Computed values

Compound & Symmetry & Functional & Remark & Total spin moment per formula unit [μB] \\
\hline
Ga$_{28}$Al$_{3}$AsO$_{48}$ & P1 & r²SCANh & - & 0.00 \\
Fe-Co-Ni compound Fe$_{2}$Co$_{3}$Ni$_{3}$ & P$\bar{4}$m2 & PBEsol & another spin order may be lower & 11.78 \\
Sc-Zr-In compound ScZr$_{3}$In & Cmcm & r2SCAN & - & 0.49 \\
Ir$_{6}$CrTi & P4/mmm, tetragonal & mTASK & another spin order may be lower & 1.46 \\
potassium selenide K$_{2}$Se$_{3}$ & Pnma & HSE06 & - & 0.00 \\
calcium gallium oxide CaGa$_{2}$O$_{4}$ & P2$_{1}$2$_{1}$2$_{1}$ & PBEsol & - & 0.00 \\
Ta$_{5}$CN$_{4}$ & Amm2 & r2SCAN & - & 0.00 \\
tungsten iridium silicide WIr$_{3}$Si$_{4}$ & C2/m & r2SCAN & - & 0.00 \\